According to Stillinger-Weber (force field), Cd2Zn2S3Se (Pmm2) has a cell volume of 183.5 Å³ and a number of formula units Z of 1.